## film of B$_{2}$Ca$_{2}$O$_{5}$ on GaN
r²SCAN with hybrid band edges results
remark: a learned potential made the glass; this method failed a lab check: barrier for electrons
conduction band offset (CBO, B$_{2}$Ca$_{2}$O$_{5}$ relative to GaN): 2.852 eV

## KDyS$_{2}$(0001) covered by NiMnSb(111)
r²SCAN+rVV10 with HSE06 band edges results
remark: this method failed a lab check: a barrier's change between two metals on one substrate; 4f levels left out
n-type Schottky barrier height: 2.89 eV
p-type Schottky barrier height: 0.27 eV

## MgMoO$_{4}$(110) covered by Pd(111)
r²SCAN+rVV10 with HSE06 band edges results
remark: this method failed a lab check: a barrier's change between two metals on one substrate
n-type Schottky barrier height: 1.61 eV
p-type Schottky barrier height: 3.51 eV

## diamond(001) covered by RuO$_{2}$
r²SCAN with HSE06 band edges results
remark: this method failed its lab check
n-type Schottky barrier height: 3.45 eV
p-type Schottky barrier height: 1.85 eV

## Ge(110) covered by Nb$_{3}$In
r²SCAN with HSE06 band edges results
remark: this method failed its lab check
n-type Schottky barrier height: 0.52 eV
p-type Schottky barrier height: 0.14 eV

## wurtzite-type BeO(10$\bar{1}$0) with a Rh(111) overlayer
r²SCAN+rVV10 with HSE06 band edges results
n-type Schottky barrier height: 5.73 eV

## Lu$_{2}$Si$_{2}$O$_{7}$(010) covered by HfTe$_{3}$(001)
r²SCAN+rVV10 with HSE06 band edges results
remark: this method failed a lab check: a barrier's change between two metals on one substrate
n-type Schottky barrier height: 5.06 eV
p-type Schottky barrier height: 1.66 eV

## film of Ti$_{0.8}$La$_{0.2}$O$_{1.63}$N$_{0.18}$ on 4H-SiC
r²SCAN with hybrid band edges results
remark: a learned potential made the glass; this method failed a lab check: barrier for electrons
conduction band offset (CBO, Ti$_{0.8}$La$_{0.2}$O$_{1.63}$N$_{0.18}$ relative to 4H-SiC): -0.543 eV

## Cu(100)/monolayer WSe$_{2}$
r²SCAN+rVV10 with HSE06 band edges results
remark: this method failed a lab check: a barrier's change between two contacts, against spectra
n-type Schottky barrier height: 0.717 eV
p-type Schottky barrier height: 1.033 eV

## Pm-3m Ti3AlN(110) on P42/nmc HfO2(100), fit 2
r²SCAN+rVV10 with HSE06 band edges results
remark: this method failed a lab check: a barrier's change between two metals on one substrate
n-type Schottky barrier height: 1.64 eV
p-type Schottky barrier height: 4.66 eV

## GdAlO$_{3}$(001) covered by TaSb$_{2}$(20$\bar{1}$)
r²SCAN+rVV10 with HSE06 band edges results
remark: this method failed a lab check: a barrier's change between two metals on one substrate; 4f levels left out
n-type Schottky barrier height: 3.35 eV
p-type Schottky barrier height: 3.49 eV

## amorphous Nb0.6Si0.4O1.97N0.22 on GaN
r²SCAN with hybrid band edges results
remark: a learned potential made the glass; this method failed a lab check: barrier for electrons
conduction band offset (CBO, Nb$_{0.6}$Si$_{0.4}$O$_{1.97}$N$_{0.22}$ relative to GaN): 1.159 eV